{"formula": "orthorhombic NSc2Ti", "sg": "Immm, orthorhombic", "xc": "PBEsol", "remark": "without LO-TO splitting", "ω_max(Γ) [1/cm]": 563}
{"formula": "monoclinic La2N7P3", "sg": "C2/c, monoclinic", "case": "n-type conduction", "xc": "r2SCAN+SOC", "thermoelectric power (TEP) at 900 K with doping of 1e+18 per cubic centimetre [uV/K]": -780, "thermoelectric power (TEP) at 900 K with doping of 1e+19 per cubic centimetre [uV/K]": -582, "thermoelectric power (TEP) at 900 K with doping of 1e+20 per cubic centimetre [uV/K]": -385, "thermoelectric power (TEP) at 900 K with doping of 1e+21 per cubic centimetre [uV/K]": -195}
{"formula": "hexagonal tungsten dinitride (WN2)", "sg": "P-6m2, hexagonal", "xc": "r2SCAN", "lowest zone-center optical phonon frequency (negative if imaginary) [1/cm]": 564.8, "direction-averaged optical dielectric constant": 13.24, "direction-averaged n(0)": 3.639}
{"formula": "orthorhombic strontium selenogallate (SrGa2Se4)", "sg": "Cccm, orthorhombic", "case": "(011) facet, terminated by 2 Se over Ga", "xc": "r2SCAN+rVV10", "surface formation energy [J m-2]": 0.38}